Calculated properties

NiRuAl2 (P4/mmm); r²SCAN; unit cell volume: 50.43 Å³; number of atoms in the cell: 4
Al4CO4 (Cmc21); PBEsol; unit cell volume: 449.2 Å³; number of formula units Z: 4; volume per atom: 12.48 Å³